Simulation summary

Formula; Space group; Functional; Result
F8 Li2 Np1 Sc1; C2; r²SCAN shifted to the HSE06 gap; "long-wavelength refractive index 1.55; electronic contribution to the dielectric constant 2.42; index of refraction at 589 nm 1.57; long-wavelength birefringence 0.025; Δn at 589 nm 0.029; ν_d 47"
Cl4 Hg1 Mn1; R-3m; r²SCAN+U+rVV10 shifted to the HSE06 gap; "long-wavelength refractive index 1.93; electronic contribution to the dielectric constant 3.72; index of refraction at 589 nm 1.97; long-wavelength birefringence 0.038; Δn at 589 nm 0.040; ν_d 27"
C₁₃H₁₀NO₂P; C2; r²SCAN+rVV10 shifted to the HSE06 gap; "long-wavelength refractive index 1.78; electronic contribution to the dielectric constant 3.17; index of refraction at 589 nm 1.83; long-wavelength birefringence 0.194; Δn at 589 nm 0.217; ν_d 22"
Mg1 O4 Pd1 Zn1; Imma; r²SCAN shifted to the HSE06 gap; "long-wavelength refractive index 2.34; electronic contribution to the dielectric constant 5.45; index of refraction at 589 nm 2.48; long-wavelength birefringence 0.123; Δn at 589 nm 0.118; threshold energy for direct absorption of 1 per micrometer 2.96 eV"
Nd1 O3 V1; P-1; r²SCAN+U shifted to the HSE06 gap; "long-wavelength refractive index 2.21; electronic contribution to the dielectric constant 4.89; index of refraction at 589 nm 2.32; long-wavelength birefringence 0.219; Δn at 589 nm 0.364; ν_d 9.5"
ordered Cs₁.₅K₀.₅Po; P-4m2; r²SCAN shifted to the HSE06 gap with spin–orbit coupling; "long-wavelength refractive index 2.03; electronic contribution to the dielectric constant 4.10; index of refraction at 589 nm 2.39; long-wavelength birefringence 0.001; Δn at 589 nm 0.004; threshold energy for direct absorption of 1 per micrometer 2.01 eV"
As1 Ba2 In1 S5; Cmc2₁; r²SCAN+rVV10 shifted to the HSE06 gap; "long-wavelength refractive index 2.59; electronic contribution to the dielectric constant 6.73; index of refraction at 589 nm 2.84; long-wavelength birefringence 0.307; Δn at 589 nm 0.483; threshold energy for direct absorption of 1 per micrometer 2.66 eV"
Bi1 Ca2 Cs2 Sb1; P4mm; r²SCAN shifted to the HSE06 gap with spin–orbit coupling; "long-wavelength refractive index 2.56; electronic contribution to the dielectric constant 6.56; index of refraction at 589 nm 3.30; long-wavelength birefringence 0.001; Δn at 589 nm 0.100; threshold energy for direct absorption of 1 per micrometer 1.83 eV"
C13H14ClN3O3; P-1; r²SCAN+rVV10 shifted to the HSE06 gap; "long-wavelength refractive index 1.75; electronic contribution to the dielectric constant 3.06; index of refraction at 589 nm 1.80; long-wavelength birefringence 0.422; Δn at 589 nm 0.480; ν_d 21"
Mn1 Nb2 S6; C2/m; r²SCAN+rVV10 shifted to the HSE06 gap; "long-wavelength refractive index 4.48; electronic contribution to the dielectric constant 20.1; index of refraction at 589 nm 3.43; long-wavelength birefringence 2.732; Δn at 589 nm 1.335; threshold energy for direct absorption of 1 per micrometer 0.45 eV"
Ca2W3O8; Cm; r²SCAN+U shifted to the HSE06 gap; "long-wavelength refractive index 2.48; electronic contribution to the dielectric constant 6.17; index of refraction at 589 nm 2.77; long-wavelength birefringence 0.609; Δn at 589 nm 0.907; threshold energy for direct absorption of 1 per micrometer 2.31 eV"
K3Sn(HF2)F6; C2/c; r²SCAN shifted to the HSE06 gap; "long-wavelength refractive index 1.38; electronic contribution to the dielectric constant 1.91; index of refraction at 589 nm 1.39; long-wavelength birefringence 0.017; Δn at 589 nm 0.017; ν_d 100"